Simulation summary

crystal; symmetry; theory; result
Br3 Cl1 Sb4 Sn8; R-3m; PBE; "cell volume V (hexagonal axes) 1533 Å³; number of formula units Z 3"
Bi1 Sb1 Se2 Te1; Cm; LDA; unit cell volume (Z = 4) 566.6 Å³
N4 Pr2 W1; Fddd; r²SCAN; volume of the conventional unit cell (Z = 8) 936.3 Å³
HfTiO4; I41md; r2SCAN+D3(BJ)-ATM; volume of the unit cell (24 atoms) 274.2 Å³
Ba2 O6 Pd1 Ru1; I4/m; r²SCAN; "unit cell volume 279.6 Å³; number of formula units Z 2; volume per atom 13.98 Å³"
Ga3 P2 Sb1; P3m1; LDA; unit-cell volume (Z = 1) 133.3 Å³
ScZrN; P-6m2; MS1; "unit cell volume 96.11 Å³; number of formula units Z 2"
F2 O1 Sb2 Sr2 Ti2; I4/mmm; r2SCAN+SOC; "unit cell volume 353.8 Å³; number of atoms in the cell 18"